According to r²SCAN+U, Al3CrO6 in R3 has a volume of the unit cell (hexagonal axes) of 264.6 Å³ and a number of formula units Z of 3. At the Stillinger-Weber (force field) level, CdHg2Se3 in Cmc21, orthorhombic shows a volume of the unit cell (24 atoms) of 671.8 Å³. At the GGA-PBE level, cubic SrZrO3 shows a volume of the unit cell (Z = 1) of 72.25 Å³ and a volume per atom of 14.45 Å³. At the GGA-PBEsol level, MnFe3PdNi3 in Imm2, orthorhombic shows a volume of the unit cell of 185.0 Å³ and a number of atoms in the cell of 16. At the PET-OMat-S (machine-learned potential) level, Ge7Si2C in R3m, rhombohedral shows a volume of the unit cell (hexagonal axes, Z = 3) of 618.1 Å³. At the PBE+U level, Pb2HfTiO6 in Amm2 shows a volume of the unit cell (20 atoms) of 275.6 Å³. According to GGA-PBE, SnGePb14 in P-4m2, tetragonal has a volume of the unit cell of 675.0 Å³ and a number of formula units Z of 1. According to r²SCAN, CsSnSb in C2/m, monoclinic has a volume of the unit cell (Z = 4) of 503.5 Å³. According to GGA-PBEsol, VRuFe2 in P4/mmm, tetragonal has a volume of the unit cell (4 atoms) of 46.70 Å³. According to MACE-MPA-0 (machine-learned potential), LaCr2Si2C in P4/mmm, tetragonal has a volume of the unit cell of 87.91 Å³ and a number of atoms in the cell of 6. At the optB88-vdW level, AlB2-type YSi2 shows a volume of the unit cell (3 atoms) of 58.01 Å³ and a volume per atom of 19.34 Å³. According to r²SCAN, Au4PbSnP4 in Amm2, orthorhombic has a volume of the unit cell of 418.1 Å³ and a number of atoms in the cell of 20.